{"compound": "SrCN2(01-12) covered by CaCN2(11-20)", "method": "r2SCAN+rVV10", "work of separation W_sep [J/m^2]": 0.617, "minimum distance across the interface d_min [Å]": 2.50, "interface dipole (ID) [eV]": 0.294}
{"compound": "YSi(010) covered by TaC(100)", "method": "r2SCAN+rVV10", "work of separation W_sep [J/m^2]": 1.72, "minimum distance across the interface d_min [Å]": 2.50, "contact potential difference [eV]": 1.11}
{"compound": "Rh(111)/CaZrO3(001) interface", "method": "r2SCAN+rVV10", "remark": "this method failed a lab check: a work of adhesion's change between two substrates", "work of separation W_sep [J/m^2]": 1.57, "work of adhesion (capped at twice the metal surface energy) [J/m^2]": 1.57, "contact angle [deg]": 114}
{"compound": "ZnWO4(110) covered by LaMg3(100)", "method": "r2SCAN+rVV10", "remark": "this method failed a lab check: work of separation", "work of separation W_sep [J/m^2]": 2.32}